Crystal & Space group & Method & Real part of the dielectric function at 633 nm & Imaginary part of the dielectric function at 633 nm \\
\hline
LaPd$_2$Sn & #194 & r²SCAN & -0.67 & 8.5 \\
Sr3Y3MgTe8 & R-3m & r2SCAN+rVV10 & 6.9 & 0.54 \\
RuAu2Zn5 & I4/mmm & r²SCAN & 0.61 & 18 \\
MgSn$_2$Sb$_2$ & #36 & r2SCAN+rVV10 & -2.8 & 36 \\
CaNiSn$_3$ & #65 & r²SCAN & 4.4 & 21 \\
Rh$_3$Zn$_4$ & #148 & r²SCAN & -2.7 & 22 \\
La3Al2Sn4 & C2/m & r²SCAN & 0.02 & 20 \\
Ag$_5$Au$_6$Bi & #71 & r²SCAN & -17 & 13 \\
AgAuTa$_2$S$_4$ & #164 & r²SCAN & 13 & 12 \\
YAgGe$_2$ & #11 & r²SCAN & 5.8 & 24 \\
CoNiAs & #62 & r²SCAN & 3.8 & 25 \\
Ag$_4$SbS$_5$ & #87 & r²SCAN & 1.3 & 5.8 \\
V$_8$Al$_4$C$_3$N & #164 & r²SCAN & 8.8 & 13 \\
BaSrCuSi$_3$ & #69 & r²SCAN & 9.8 & 9.5 \\
YRhIn4Ga & P4/mmm & r²SCAN & -4.2 & 25 \\
Y3Ir3In2Sn & Amm2 & r²SCAN & 0.68 & 12 \\
SrIrPtGe$_2$ & #129 & r²SCAN & -5.1 & 17 \\
Fe$_5$Ir & #123 & r²SCAN & 0.95 & 20 \\
Hf$_2$Fe$_3$Ir & #194 & r²SCAN & -1.6 & 29 \\
La$_4$ScZn$_5$ & #123 & r²SCAN & -5.3 & 19 \\
ordered HfPdAuIn$_{0.5}$Al$_{0.5}$ & #115 & r²SCAN & -2.7 & 13 \\
ScTa$_6$C$_3$S$_6$ & #12 & r²SCAN & 4.9 & 7.2 \\
Ca$_4$PdPt$_2$Ag & #166 & r²SCAN & -12 & 11 \\
Sr$_2$NiCuSn$_4$ & #38 & r²SCAN & 2.2 & 13 \\
SrGa$_3$Ge & #107 & r²SCAN & 3.6 & 23 \\
La2Pd3Zn6 & P-62m & r²SCAN & -12 & 18 \\
ZrTiN & #59 & r²SCAN & -1.2 & 22 \\
Cu$_6$GaSi & #187 & r²SCAN & -6.7 & 4.8 \\
Ca$_3$Cu$_6$Sn$_5$ & #71 & r²SCAN & -4.3 & 18 \\
Y$_3$IrZn$_3$ & #12 & r²SCAN & -4.4 & 15 \\
Zr2Ti3Ir & P63/mmc & r²SCAN & -8.1 & 21 \\
Sr2Pt4Sn3Ge & P-4m2 & r²SCAN & -10 & 13 \\